1T-TiS2 by optB86b-vdW → total magnetic moment 0.00 μB per formula unit
rhombohedral Li2Co2Rh2Ga5 (No. 166) by r2SCAN → total magnetic moment 0.00 μB per formula unit
orthorhombic TaPd2Ge3 (No. 62) by r2SCAN → total magnetic moment 0.00 μB per formula unit
hexagonal Ti2AgAl3 (No. 194) by GAM (remark: another spin order may be lower) → total magnetic moment 0.70 μB per formula unit